Calculated properties

According to r²SCAN, Pd4InSi (space group Pnma, orthorhombic) has a free-carrier plasma frequency of 4.77 eV, a root-mean-square Fermi velocity of 6.64 ×10⁵ m/s, a ρ·λ of 15.0 ×10⁻¹⁶ Ω m², a min. plasma freq. of 4.41 eV, an ωp,max of 5.41 eV and a resistivity–mean free path product along the best axis of 11.6 ×10⁻¹⁶ Ω m².

At the r²SCAN level, Ti4Ru7Ge6 (space group Im-3m, cubic) shows a free-carrier plasma frequency of 0.49 eV, a root-mean-square Fermi velocity of 1.56 ×10⁵ m/s and a ρ·λ of 342 ×10⁻¹⁶ Ω m².

According to r²SCAN, Zr2Co (space group Pnma, orthorhombic) has a free-carrier plasma frequency of 3.14 eV, a root-mean-square Fermi velocity of 3.00 ×10⁵ m/s, a ρ·λ of 16.4 ×10⁻¹⁶ Ω m², a min. plasma freq. of 2.37 eV, an ωp,max of 3.69 eV and a resistivity–mean free path product along the best axis of 12.8 ×10⁻¹⁶ Ω m².

According to r²SCAN, Pt6CuZn5 (space group Immm, orthorhombic) has a free-carrier plasma frequency of 6.45 eV, a root-mean-square Fermi velocity of 9.66 ×10⁵ m/s, a ρ·λ of 12.0 ×10⁻¹⁶ Ω m², a min. plasma freq. of 5.80 eV, an ωp,max of 7.54 eV and a resistivity–mean free path product along the best axis of 9.24 ×10⁻¹⁶ Ω m².

At the r²SCAN level, ordered Nb3W0.5Mo0.5 (space group Amm2, orthorhombic) shows a free-carrier plasma frequency of 7.03 eV, a root-mean-square Fermi velocity of 5.60 ×10⁵ m/s, a ρ·λ of 6.16 ×10⁻¹⁶ Ω m², a min. plasma freq. of 6.32 eV, an ωp,max of 8.09 eV and a resistivity–mean free path product along the best axis of 4.81 ×10⁻¹⁶ Ω m².

According to r²SCAN, Ca3RhAg (space group Fmmm) has a free-carrier plasma frequency of 3.56 eV, a root-mean-square Fermi velocity of 5.15 ×10⁵ m/s, a ρ·λ of 21.3 ×10⁻¹⁶ Ω m², a min. plasma freq. of 3.31 eV, an ωp,max of 3.95 eV and a resistivity–mean free path product along the best axis of 17.6 ×10⁻¹⁶ Ω m².

At the r²SCAN level, WCr (space group Imma, orthorhombic) shows a free-carrier plasma frequency of 4.41 eV, a root-mean-square Fermi velocity of 5.84 ×10⁵ m/s, a ρ·λ of 15.8 ×10⁻¹⁶ Ω m², a min. plasma freq. of 3.92 eV, an ωp,max of 4.70 eV and a resistivity–mean free path product along the best axis of 13.8 ×10⁻¹⁶ Ω m².

At the r²SCAN level, CuCr5S8 (space group F-43m) shows a free-carrier plasma frequency of 1.23 eV, a root-mean-square Fermi velocity of 1.75 ×10⁵ m/s, a ρ·λ of 64.6 ×10⁻¹⁶ Ω m² and a transport spin polarization of 100 %.

According to r²SCAN, Ca3Pd2Ga7 (space group R-3m, rhombohedral) has a free-carrier plasma frequency of 4.96 eV, a root-mean-square Fermi velocity of 6.46 ×10⁵ m/s, a ρ·λ of 13.7 ×10⁻¹⁶ Ω m², a min. plasma freq. of 4.55 eV, an ωp,max of 5.16 eV and a resistivity–mean free path product along the best axis of 12.8 ×10⁻¹⁶ Ω m².

According to r2SCAN+rVV10, UCdBi2 (space group P4/mmm, tetragonal) has a free-carrier plasma frequency of 4.10 eV, a root-mean-square Fermi velocity of 4.76 ×10⁵ m/s, a min. plasma freq. of 3.58 eV and an ωp,max of 4.34 eV.

According to r²SCAN, PtAg5 (space group Cmmm) has a free-carrier plasma frequency of 6.73 eV, a root-mean-square Fermi velocity of 10.9 ×10⁵ m/s, a ρ·λ of 12.6 ×10⁻¹⁶ Ω m², a min. plasma freq. of 6.36 eV, an ωp,max of 6.90 eV and a resistivity–mean free path product along the best axis of 11.7 ×10⁻¹⁶ Ω m².

According to r²SCAN, ordered Sr0.5Ca0.5NiIn2 (space group Amm2, orthorhombic) has a free-carrier plasma frequency of 4.11 eV, a root-mean-square Fermi velocity of 5.66 ×10⁵ m/s, a ρ·λ of 17.6 ×10⁻¹⁶ Ω m², a min. plasma freq. of 3.37 eV, an ωp,max of 4.64 eV and a resistivity–mean free path product along the best axis of 14.6 ×10⁻¹⁶ Ω m².

According to r²SCAN, LaY2Rh (space group Pnma, orthorhombic) has a free-carrier plasma frequency of 1.77 eV, a root-mean-square Fermi velocity of 2.01 ×10⁵ m/s, a ρ·λ of 33.4 ×10⁻¹⁶ Ω m², a min. plasma freq. of 1.62 eV, an ωp,max of 2.00 eV and a resistivity–mean free path product along the best axis of 26.7 ×10⁻¹⁶ Ω m².

According to r²SCAN, Sc5SbSe4 (space group Immm) has a free-carrier plasma frequency of 4.59 eV, a root-mean-square Fermi velocity of 5.53 ×10⁵ m/s, a ρ·λ of 13.6 ×10⁻¹⁶ Ω m², a min. plasma freq. of 3.96 eV, an ωp,max of 5.16 eV and a resistivity–mean free path product along the best axis of 11.2 ×10⁻¹⁶ Ω m².

According to r²SCAN, Ni4CuZn3 (space group R-3m, rhombohedral) has a free-carrier plasma frequency of 5.17 eV, a root-mean-square Fermi velocity of 4.41 ×10⁵ m/s, a ρ·λ of 10.1 ×10⁻¹⁶ Ω m², a min. plasma freq. of 5.15 eV, an ωp,max of 5.19 eV and a resistivity–mean free path product along the best axis of 9.98 ×10⁻¹⁶ Ω m².

At the r²SCAN level, Ba2CuAu6Sn (space group C2/m, monoclinic) shows a free-carrier plasma frequency of 3.56 eV, a root-mean-square Fermi velocity of 6.02 ×10⁵ m/s, a ρ·λ of 25.0 ×10⁻¹⁶ Ω m², a min. plasma freq. of 2.61 eV, an ωp,max of 4.25 eV and a resistivity–mean free path product along the best axis of 18.3 ×10⁻¹⁶ Ω m².

According to r²SCAN, Sc3ZrAs4 (space group Cmmm, orthorhombic) has a free-carrier plasma frequency of 4.03 eV, a root-mean-square Fermi velocity of 7.35 ×10⁵ m/s, a ρ·λ of 22.4 ×10⁻¹⁶ Ω m², a min. plasma freq. of 3.98 eV, an ωp,max of 4.09 eV and a resistivity–mean free path product along the best axis of 21.9 ×10⁻¹⁶ Ω m².

At the r²SCAN level, Sc8Cu2Zn (space group C2/m) shows a free-carrier plasma frequency of 1.96 eV, a root-mean-square Fermi velocity of 1.88 ×10⁵ m/s, a ρ·λ of 26.8 ×10⁻¹⁶ Ω m², a min. plasma freq. of 1.55 eV, an ωp,max of 2.36 eV and a resistivity–mean free path product along the best axis of 21.6 ×10⁻¹⁶ Ω m².

At the r2SCAN+rVV10 level, LaCoB (space group P4/nmm, tetragonal) shows a free-carrier plasma frequency of 3.23 eV, a root-mean-square Fermi velocity of 3.79 ×10⁵ m/s, a ρ·λ of 18.2 ×10⁻¹⁶ Ω m², a min. plasma freq. of 2.47 eV, an ωp,max of 3.55 eV and a resistivity–mean free path product along the best axis of 15.2 ×10⁻¹⁶ Ω m².

At the r²SCAN level, Ca2AuGe3 (space group Fmmm) shows a free-carrier plasma frequency of 2.03 eV, a root-mean-square Fermi velocity of 5.32 ×10⁵ m/s, a ρ·λ of 65.1 ×10⁻¹⁶ Ω m², a min. plasma freq. of 1.67 eV, an ωp,max of 2.32 eV and a resistivity–mean free path product along the best axis of 51.3 ×10⁻¹⁶ Ω m².

According to r²SCAN, Sr3Ca2Ag4 (space group C2/m, monoclinic) has a free-carrier plasma frequency of 3.35 eV, a root-mean-square Fermi velocity of 4.58 ×10⁵ m/s, a ρ·λ of 21.6 ×10⁻¹⁶ Ω m², a min. plasma freq. of 2.69 eV, an ωp,max of 3.86 eV and a resistivity–mean free path product along the best axis of 17.5 ×10⁻¹⁶ Ω m².

According to r²SCAN, Mg8NiIn2 (space group Immm, orthorhombic) has a free-carrier plasma frequency of 5.34 eV, a root-mean-square Fermi velocity of 8.05 ×10⁵ m/s, a ρ·λ of 14.9 ×10⁻¹⁶ Ω m², a min. plasma freq. of 5.20 eV, an ωp,max of 5.45 eV and a resistivity–mean free path product along the best axis of 14.4 ×10⁻¹⁶ Ω m².

At the r²SCAN level, La3Ag4Ga4 (space group Immm) shows a free-carrier plasma frequency of 3.70 eV, a root-mean-square Fermi velocity of 4.25 ×10⁵ m/s, a ρ·λ of 16.2 ×10⁻¹⁶ Ω m², a min. plasma freq. of 2.89 eV, an ωp,max of 4.69 eV and a resistivity–mean free path product along the best axis of 9.90 ×10⁻¹⁶ Ω m².

According to r²SCAN, Zr3Pd2CuZn3 (space group P-62m, hexagonal) has a free-carrier plasma frequency of 3.27 eV, a root-mean-square Fermi velocity of 3.33 ×10⁵ m/s, a ρ·λ of 16.7 ×10⁻¹⁶ Ω m², a min. plasma freq. of 2.18 eV, an ωp,max of 4.74 eV and a resistivity–mean free path product along the best axis of 8.69 ×10⁻¹⁶ Ω m².